Simulation summary

formula	space group	system	functional	remark	result
RbCdZrF7	Cmcm	(010) slab, terminated by a half layer of Rb over F	r2SCAN	-	ESS − EV (filled surface states) 0.11 eV; surface LUMO depth below the bulk conduction band minimum 0.44 eV; tensile surface stress τ averaged over in-plane directions 0.6 N/m
Zn2Ge3O8	P4_332	(110) slab, terminated by a half layer of Ge4O4 over 2 O	r2SCAN	-	ESS − EV (filled surface states) 0.59 eV; tensile surface stress τ averaged over in-plane directions -2.0 N/m
X2-Y2SiO5	C2/c	(10-1) slab, terminated by O over O and Y	r2SCAN	-	ESS − EV (filled surface states) 0.42 eV; surface LUMO depth below the bulk conduction band minimum 0.21 eV; tensile surface stress τ averaged over in-plane directions 1.0 N/m
Ba8Al10O5(BO3)12	P-1	(101) slab, terminated by 2 Al (out of Al2O3B3) over 2 O (out of O3B), 2 O, OB (out of O3B), O3B3 (out of Al2O3B3) and O	r2SCAN	-	ESS − EV (filled surface states) 0.50 eV; tensile surface stress τ averaged over in-plane directions 0.2 N/m
beta-Li3TaO4	C2/c	(001) slab, terminated by Li3TaO4 over Li3TaO4	r2SCAN	-	ESS − EV (filled surface states) 0.49 eV; tensile surface stress τ averaged over in-plane directions 2.1 N/m
CaSnO3	Pnma	(001) slab, terminated by 2 O over O	r2SCAN	-	ESS − EV (filled surface states) 0.40 eV; surface LUMO depth below the bulk conduction band minimum 0.61 eV; tensile surface stress τ averaged over in-plane directions 2.7 N/m
Ba2Mn2OSe2F2	I4/mmm	(101) surface, ending in half a plane of MnO over Ba	r2SCAN	-	ESS − EV (filled surface states) 0.12 eV; surface LUMO depth below the bulk conduction band minimum 0.29 eV; tensile surface stress τ averaged over in-plane directions 0.6 N/m
BaNiF6	R-3m	(11-20) slab, terminated by 2 F over BaNiF2	r2SCAN+U	-	ESS − EV (filled surface states) 0.18 eV; tensile surface stress τ averaged over in-plane directions 0.6 N/m
AgInP2O7	P2_1/c	(100) slab, terminated by O over O and P	r2SCAN	-	ESS − EV (filled surface states) 0.46 eV; tensile surface stress τ averaged over in-plane directions 0.7 N/m
Sm3InS6	Pnnm	(010) surface, ending in Sm over S and S	r2SCAN	4f levels left out	ESS − EV (filled surface states) 0.64 eV; tensile surface stress τ averaged over in-plane directions 0.3 N/m
BaMgBiF	P4/nmm	(100) slab, terminated by BaMgBiF over BaMgBiF	r2SCAN+rVV10	-	ESS − EV (filled surface states) 0.22 eV; tensile surface stress τ averaged over in-plane directions -0.2 N/m
Al5O6(BO3)	Cmc21	(110) surface, ending in B over O	r2SCAN	-	ESS − EV (filled surface states) 1.59 eV; surface LUMO depth below the bulk conduction band minimum 0.18 eV; tensile surface stress τ averaged over in-plane directions 0.6 N/m
GdScO3	P6_3/mmc	(11-20) slab, terminated by GdScO3 over GdScO3	r2SCAN	-	ESS − EV (filled surface states) 0.17 eV; tensile surface stress τ averaged over in-plane directions 0.7 N/m
Ba2Sc2O5	Pbam	(100) slab, terminated by O over BaSc and O	r2SCAN	-	ESS − EV (filled surface states) 0.16 eV; tensile surface stress τ averaged over in-plane directions 0.8 N/m
Bi2O3	P-421c	(100) surface, ending in O over Bi and O	r2SCAN	-	ESS − EV (filled surface states) 0.17 eV; tensile surface stress τ averaged over in-plane directions 0.0 N/m
RbNTeO3F4	P-1	(100) slab, terminated by O over O, a half layer of N2F4 and Rb	r2SCAN	-	ESS − EV (filled surface states) 0.21 eV; tensile surface stress τ averaged over in-plane directions 0.0 N/m
K2PbNi(NO2)6	Fm-3	(100) slab, terminated by 2 O over a half layer of K and N	r2SCAN+U	-	ESS − EV (filled surface states) 0.49 eV; surface LUMO depth below the bulk conduction band minimum 0.23 eV; tensile surface stress τ averaged over in-plane directions 0.2 N/m
SrSnS3	Pnma	(001) surface, ending in S over Sn	r2SCAN	-	ESS − EV (filled surface states) 0.37 eV; tensile surface stress τ averaged over in-plane directions 0.0 N/m
BeSiP2	I-42d	(001) slab, terminated by a half layer of P over BeSi	r2SCAN	-	ESS − EV (filled surface states) 0.34 eV; surface LUMO depth below the bulk conduction band minimum 0.58 eV; tensile surface stress τ averaged over in-plane directions 1.3 N/m
Cs2RbFe(CN)6	P21/c	(010) surface, ending in N (out of CN2) over CN (out of CN2), C, Cs, N, C, RbFe, C, N, Cs, C, CN2, CN2 and C	r2SCAN	-	ESS − EV (filled surface states) 0.40 eV; tensile surface stress τ averaged over in-plane directions -0.1 N/m
Zn3BeO4	Pmn2_1	(010) slab, terminated by Zn2O2 over BeO	r2SCAN	-	ESS − EV (filled surface states) 0.16 eV; tensile surface stress τ averaged over in-plane directions -1.1 N/m
LiMo3O4(PO4)3	P-1	(010) slab, terminated by 2 O (out of 3 O) over O, O (out of 3 O) and 2 P	r2SCAN+U	-	ESS − EV (filled surface states) 0.48 eV; tensile surface stress τ averaged over in-plane directions 1.0 N/m
beta-AgVO3	Cm	(010) slab, terminated by AgVO3 over AgVO3	r2SCAN	-	ESS − EV (filled surface states) 0.10 eV; tensile surface stress τ averaged over in-plane directions 0.2 N/m
BiS2	P2_1	(100) slab, terminated by S over S and BiS	r2SCAN+rVV10	-	ESS − EV (filled surface states) 0.14 eV; tensile surface stress τ averaged over in-plane directions 0.0 N/m
Rb2AgAsS4	P-1	(10-1) slab, terminated by Ag over Rb2S2	r2SCAN+rVV10	-	ESS − EV (filled surface states) 0.28 eV; tensile surface stress τ averaged over in-plane directions 0.0 N/m